Simulation summary

r2SCAN run on Cd2Al2SiGeN6 [P1] finished: unit-cell volume (12 atoms) = 140.7 Å³, volume per atom = 11.72 Å³
r2SCAN run on CdZnGaAlSbAsS2 [P21] finished: unit cell volume (16 atoms) = 383.4 Å³
PET-OMAD-S+D3(BJ) (machine-learned potential) run on KLiS [P63/mmc] finished: conventional cell volume = 124.6 Å³, number of atoms in the cell = 6
r²SCAN+U run on copper niobate [Immm] finished: volume of the conventional unit cell (Z = 4) = 426.6 Å³, volume per atom = 11.85 Å³
PBEsol run on MnCoIr [Imma] (remark: not the ground state) finished: cell volume = 161.2 Å³, number of atoms in the cell = 12, volume per atom = 13.44 Å³
PBEsol run on CsCl-type ruthenium monosilicide [Pm-3m] finished: volume of the unit cell = 24.64 Å³, number of atoms in the cell = 2
r²SCAN+rVV10 run on TiWSe2Te2 [P3m1] finished: unit cell volume = 144.0 Å³, number of formula units Z = 1
r2SCAN run on ZrFeAs [Pnma] finished: conventional cell volume (12 atoms) = 192.1 Å³
PBEsol run on Ca2Sn4BiSb3 [Pm] finished: unit-cell volume = 272.2 Å³, number of formula units Z = 1, volume per atom = 27.22 Å³
r2SCAN run on AgAlSe2 [P-4m2] finished: conventional cell volume (Z = 1) = 98.36 Å³
r²SCAN+U run on KCeTiO4 [P4/nmm] finished: unit cell volume = 196.8 Å³, number of formula units Z = 2, volume per atom = 14.06 Å³
MS0 run on MgCu2SiS2Se2 [C2] finished: conventional cell volume (16 atoms) = 322.3 Å³